First-principles data

formula & space group & method & result \\
\hline
monoclinic InPdSr & C2/m, no. 12 & DFT-HSE06 & volume of the unit cell 312.6 Å³; number of atoms in the cell 12; volume per atom 26.05 Å³ \\
monoclinic Ca$_2$GeO$_8$SiSr$_2$ & C2, no. 5 & MACE-MPA-0 (machine-learned potential) & unit cell volume 420.1 Å³; number of atoms in the cell 28 \\